Computed values

With DFT-r2SCAN, we obtain for SrNiZnP₂ (No. 129) (spin-unpolarized) a bulk modulus of 72 GPa.